Simulation summary

Task: estimate the HSE06 result for Bi2BrO4Tm (space group #123).
Answer: unit cell volume (8 atoms) 137.4 Å³

Q: What does r2SCAN give for Ba2O6PaPd (space group #123)?
A: The cell volume (10 atoms) is 155.6 Å³ and the volume per atom is 15.56 Å³.